Simulation summary

crystal & symmetry & system & theory & remark & result \\
\hline
KInHfTe3 & P21/m & - & r²SCAN+rVV10 & - & E$_{hull}$ 33 meV atom⁻¹; E$_{coh}$ per atom 3.84 eV per atom; ρ 5.93 g/cc; DFT+SOC formation energy -0.874 eV per atom \\
monoclinic BaCe(PO$_4$)$_2$ & C2/m & - & r²SCAN+rVV10 & - & net spin moment 0.00 Bohr magnetons per atom \\
trigonal Ti$_4$Mn$_6$GeSi & P$\bar{3}$m1 & - & r²SCAN & the magnetic order is undecided & net spin moment 0.19 Bohr magnetons per atom \\
orthorhombic CsCuS$_4$ & P2$_1$2$_1$2$_1$ & (120) surface & r²SCAN & perhaps lowered by a distortion & E$_{surf}$ 0.27 J/m2 \\
triclinic Mg$_4$Ga$_2$Al & P$\bar{1}$ & - & r²SCAN & - & E$_f$ -0.05 eV per atom \\
rhombohedral As$_2$S$_2$Se & R$\bar{3}$m & - & SCAN & - & hole effective mass (harmonic mean over directions) 0.464 m_0 \\
Rb2NpCl6 & Fm-3m & - & r²SCAN+rVV10 & - & elastic shear modulus 8.0 GPa; Young's modulus of elasticity 20.8 GPa; lateral contraction ratio ν 0.29; ρ 3.80 g/cc; bulk modulus −V(∂P/∂V) 16.8 GPa; elastic anisotropy (universal index) 0.36 \\
monoclinic C$_{18}$H$_{16}$O$_2$ & P2$_1$/c & - & RS-DDH & - & calculated E$_g$ 4.81 eV \\